DFT results

cubic rubidium selenide (Rb2Se) | r²SCAN+rVV10 | phonon entropy at 50 K 34.8 J/(mol K) | phonon entropy at 100 K 75.9 J/(mol K) | phonon entropy at 200 K 124.5 J/(mol K) | phonon entropy at 298 K 153.9 J/(mol K) | phonon entropy at 600 K 205.8 J/(mol K) | phonon entropy at 1000 K 243.9 J/(mol K)
trigonal Ag2GaAl2 in P-3m1 | r2SCAN meta-GGA | distance to the convex hull 78 meV atom⁻¹ | cohesion energy 3.11 eV per atom | total density of states (TDOS) at EF 0.33 per eV per atom | bare electronic specific heat coefficient γ 3.85 mJ/(mol K²) | ρ 6.75 g/cc